DFT-r2SCAN run on AgCa₂Sn₂ (space group C2/m) finished: DOS at EF = 0.33 per eV per atom
DFT-r2SCAN run on Ti5Fe4Sb4 (space group R3m) finished: DOS at EF = 0.39 per eV per atom